Simulation summary

At the r2SCAN+rVV10 level, tristrontium magnesium disilicate in C2/c shows a magnetic moment per formula unit of 0.00 μB.